Computed values

Q: What does vdW-DF-cx give for TaWVP3 in Cm?
A: The conventional cell volume (Z = 2) is 174.5 Å³.

Q: What does DFT (r2SCAN) give for Cd4Zn3S2Se5 in R3m?
A: The conventional cell volume (hexagonal axes) is 857.6 Å³ and the number of atoms in the cell is 42.

Task: estimate the r2SCAN+U result for Ca3FeAlZr2SiO12 in I-42d.
Answer: conventional cell volume 1974 Å³, number of atoms in the cell 160 and volume per atom 12.34 Å³

Q: What does r2SCAN+rVV10 give for ZnBrF in P21/c?
A: The conventional cell volume (Z = 4) is 282.8 Å³.

Task: estimate the r2SCAN+D4 result for GeWO4 in C2/c.
Answer: conventional cell volume (Z = 4) 304.8 Å³ and volume per atom 12.70 Å³

Task: estimate the DFT (PBEsol) result for Mo3GeSi5 in Fmm2.
Answer: conventional cell volume (Z = 4) 486.7 Å³ and volume per atom 13.52 Å³

Q: What does DFT (r2SCAN) give for Mg4Ag15Ga in P4/mmm?
A: The conventional cell volume (Z = 1) is 347.2 Å³.

Task: estimate the DFT (r2SCAN) result for Ta4Zr3W in P4/mmm.
Answer: conventional cell volume 155.9 Å³, number of atoms in the cell 8 and volume per atom 19.49 Å³

Q: What does DFT (PBEsol) give for MnFeCoNi in Pmm2?
A: The conventional cell volume is 42.22 Å³ and the number of formula units Z is 1.

Task: estimate the SevenNet-0 (machine-learned potential) result for Nb8Cd in I4/mmm.
Answer: conventional cell volume (18 atoms) 337.7 Å³

Task: estimate the DFT (PBEsol) result for zircon-type YVO4.
Answer: conventional cell volume 315.6 Å³ and number of atoms in the cell 24

Q: What does rVV10 give for Ge4As3PSe4 in P1?
A: The conventional cell volume is 306.4 Å³ and the number of atoms in the cell is 12.

Q: What does DFT (PBE) give for TlCrCl3 in C2/c?
A: The conventional cell volume is 555.8 Å³ and the number of formula units Z is 4.

Q: What does SevenNet-l3i5 (machine-learned potential) give for Hf4CoAg in P4/mmm?
A: The conventional cell volume (6 atoms) is 114.4 Å³.

Q: What does MACE-MPA-0 (machine-learned potential) give for GaSb in R-3m?
A: The conventional cell volume (hexagonal axes) is 360.9 Å³, the number of formula units Z is 6 and the volume per atom is 30.08 Å³.

Task: estimate the PET-OMat-S (machine-learned potential) result for Mg4Cd4Te3SSe4 in P1.
Answer: conventional cell volume 393.5 Å³ and number of formula units Z 1

Task: estimate the r2SCAN0 result for TiPtPb in F-43m.
Answer: conventional cell volume 243.3 Å³ and number of atoms in the cell 12

Q: What does r2SCAN+rVV10 give for K2PbCd2Te4 in C2/m?
A: The conventional cell volume (18 atoms) is 626.6 Å³.

Task: estimate the DFT (PBE) result for Ta2Si in I4/mcm.
Answer: conventional cell volume (Z = 4) 194.9 Å³ and volume per atom 16.24 Å³

Q: What does MACE-MPA-0+D3(BJ) (machine-learned potential) give for CsK2AsO4 in I-42m?
A: The conventional cell volume (Z = 2) is 328.4 Å³ and the volume per atom is 20.52 Å³.

Q: What does MS-B86bl give for V3AgCu in I4mm?
A: The conventional cell volume is 137.0 Å³ and the number of formula units Z is 2.

Q: What does DFT (PBEsol) give for Ca2CdO3 in C2/m?
A: The conventional cell volume is 317.7 Å³, the number of formula units Z is 4 and the volume per atom is 13.24 Å³.

Q: What does DFT (PBE) give for YPS4 in I-4?
A: The conventional cell volume is 294.6 Å³ and the number of formula units Z is 2.

Q: What does DFT (LDA) give for LaNiZnGa in R3m?
A: The conventional cell volume (hexagonal axes) is 223.1 Å³ and the number of atoms in the cell is 12.